crystal, symmetry, method, result
Cd4Te3S, Pmm2, r2SCAN+rVV10 and r2SCAN, electron Frohlich coupling 0.336; electron polaron binding 8.2 meV; electron polaron mass 0.11 m_e; hole Frohlich coupling 0.755; mean longitudinal polar phonon 24 meV
Ba3(BO3)2 (barium orthoborate), R-3c, DFT (r2SCAN), electron Frohlich coupling 2.91; electron polaron binding 138 meV; electron polaron mass 0.91 m_e; mean longitudinal polar phonon 45 meV
Sr(NO3)2 (strontium dinitrate), Pa-3, DFT (r2SCAN), electron Frohlich coupling 17.6; hole Frohlich coupling 13.8; mean longitudinal polar phonon 36 meV
La2MgSnO6, P21/c, DFT (r2SCAN), electron Frohlich coupling 2.35; electron polaron binding 152 meV; electron polaron mass 1.1 m_e; hole Frohlich coupling 3.55; hole polaron binding 233 meV; hole polaron mass 3.4 m_e
CaTm2S4, Pnma, DFT (r2SCAN), electron Frohlich coupling 1.49; electron polaron binding 59 meV; electron polaron mass 0.63 m_e; hole Frohlich coupling 2.06; hole polaron binding 84 meV
Ba3In(BO3)3, R-3, DFT (r2SCAN), electron Frohlich coupling 2.97; electron polaron binding 156 meV; electron polaron mass 1.2 m_e; mean longitudinal polar phonon 50 meV
orthorhombic yttrium(III) fluoride, Pnma, DFT (r2SCAN), electron Frohlich coupling 8.71; mean longitudinal polar phonon 56 meV
Sr4NF5, Immm, DFT (r2SCAN), electron Frohlich coupling 3.02; electron polaron binding 146 meV; electron polaron mass 0.91 m_e; hole Frohlich coupling 13.6; mean longitudinal polar phonon 46 meV
BaSO4, Cmcm, DFT (r2SCAN), electron Frohlich coupling 3.74; electron polaron binding 152 meV; electron polaron mass 1.2 m_e; mean longitudinal polar phonon 38 meV
SrHf4(AsO4)6, R-3, DFT (r2SCAN), electron Frohlich coupling 3.17; electron polaron binding 177 meV; electron polaron mass 1.1 m_e; mean longitudinal polar phonon 53 meV
Rb2S, Pnma, r2SCAN+rVV10 and r2SCAN, electron Frohlich coupling 2.40; electron polaron binding 58 meV; electron polaron mass 0.50 m_e; hole Frohlich coupling 6.10; mean longitudinal polar phonon 23 meV
beta-selenious anhydride, -, r2SCAN+rVV10 and r2SCAN, electron Frohlich coupling 2.45; electron polaron binding 159 meV; hole Frohlich coupling 3.54; hole polaron binding 239 meV; hole polaron mass 6.3 m_e; mean longitudinal polar phonon 64 meV
Cs2HgPdCl6, I4/mmm, r2SCAN+rVV10 and r2SCAN, electron Frohlich coupling 2.89; electron polaron binding 47 meV; hole Frohlich coupling 3.09; hole polaron binding 50 meV; mean longitudinal polar phonon 15 meV
KNb3O8 (potassium triniobate), Cmcm, DFT (r2SCAN), electron Frohlich coupling 3.60; electron polaron binding 247 meV; mean longitudinal polar phonon 69 meV
CsMgF3, Pm-3m, DFT (r2SCAN), electron Frohlich coupling 3.05; electron polaron binding 165 meV; electron polaron mass 0.85 m_e; hole Frohlich coupling 8.19; mean longitudinal polar phonon 52 meV
h-BN-type magnesium monoxide, -, DFT (r2SCAN), electron Frohlich coupling 1.60; electron polaron binding 140 meV; electron polaron mass 0.51 m_e; hole Frohlich coupling 2.76; hole polaron binding 247 meV; hole polaron mass 2.3 m_e